compound & symmetry & method & result \\
\hline
La3Rh2Cu2Si4 & Immm & r²SCAN & unit-cell volume 431.0 Å³; number of formula units Z 2 \\
Mg$_{2}$TiSiO$_{6}$ & R3 & RPBE & unit-cell volume (hexagonal axes, 30 atoms) 301.5 Å³ \\
AgMg$_{3}$Zn$_{2}$ & Amm2 & HSE06 & unit-cell volume 218.4 Å³; number of atoms in the cell 12 \\
2H-CuInO$_{2}$ & P6$_{3}$/mmc & r²SCAN+D4 & unit-cell volume (8 atoms) 108.5 Å³; volume per atom 13.56 Å³ \\
Nb5VAs2 & P-4m2 & PET-OMAD-S (machine-learned potential) & unit-cell volume (8 atoms) 127.7 Å³ \\
GeSn$_{4}$C & P3m1 & vdW-DF-cx & unit-cell volume 162.9 Å³; number of formula units Z 1 \\
TlBiS2 & R-3m & GGA-PBEsol & unit-cell volume (hexagonal axes, Z = 3) 313.8 Å³ \\
pyrite-type PtBi$_{2}$ & Pa-3 & GGA-PBE & unit-cell volume 323.8 Å³; number of formula units Z 4 \\
Co$_{8}$MnAl$_{3}$Ga$_{4}$ & Pm-3m & SevenNet-0 (machine-learned potential) & unit-cell volume 189.5 Å³; number of atoms in the cell 16; volume per atom 11.84 Å³ \\
4H-Ge & - & r²SCAN & unit-cell volume 182.5 Å³; number of atoms in the cell 8 \\
Ti$_{2}$Mo$_{2}$C$_{3}$ & R-3m & GGA-PBEsol & unit-cell volume (hexagonal axes) 235.4 Å³; number of atoms in the cell 21 \\
K$_{2}$CuGaF$_{6}$ & C2/m & r²SCAN & unit-cell volume 359.9 Å³; number of formula units Z 2 \\
hexagonal Ge$_{6}$Mn$_{3}$Ta$_{3}$Y & P6mm & GGA-PBEsol & unit-cell volume 209.4 Å³; number of formula units Z 1 \\
KZnScTe$_{3}$ & Amm2 & r²SCAN & unit-cell volume (Z = 4) 778.6 Å³ \\
WAu$_{4}$ & R-3m & HSE06 & unit-cell volume (hexagonal axes, 15 atoms) 255.3 Å³ \\
BaMg$_{2}$Ag$_{4}$ & I4/mmm & r²SCAN & unit-cell volume (14 atoms) 312.6 Å³ \\
TiV$_{6}$Mo$_{2}$ & C2/m & r²SCAN & unit-cell volume 255.6 Å³; number of formula units Z 2 \\
InBr$_{3}$ & C2/m & r²SCAN+D3 & unit-cell volume (16 atoms) 501.4 Å³ \\
NiCo$_{2}$Al$_{3}$ & P4/mmm & MS-B86bl & unit-cell volume 69.39 Å³; number of atoms in the cell 6 \\
P$_{4}$O$_{10}$ & I-43m & r²SCAN & unit-cell volume (28 atoms) 482.7 Å³; volume per atom 17.24 Å³ \\
Cs2RbLaF6 & Fm-3m & GGA-PBE & unit-cell volume 1029 Å³; number of formula units Z 4 \\
MgMnN2 & R-3m & r²SCAN+rVV10 & unit-cell volume (hexagonal axes) 107.8 Å³; number of formula units Z 3 \\
LiZnPS$_{4}$ & I-4 & GGA-PBEsol & unit-cell volume 291.2 Å³; number of atoms in the cell 14 \\
Zr5Ta3C4 & Cm & HSE06 & unit-cell volume (24 atoms) 377.9 Å³ \\